r2SCAN meta-GGA gives Zr6IrSb2 (space group P-62m) a conventional cell volume (9 atoms) of 196.7 Å³.